DFT results

Ta1 V5 W6 (space group Immm, #71); PBEsol+DMFT; electronic heat capacity coefficient γ: 25.33 mJ/(mol K²)
B2 C2 Mg1 (space group Pnnm, #58); r2SCAN meta-GGA; isochoric heat capacity (50 K): 2.5 J/(mol K); isochoric heat capacity (100 K): 14.0 J/(mol K); isochoric heat capacity (200 K): 40.0 J/(mol K); isochoric heat capacity (298 K): 62.0 J/(mol K); isochoric heat capacity (600 K): 99.0 J/(mol K); isochoric heat capacity (1000 K): 114.0 J/(mol K)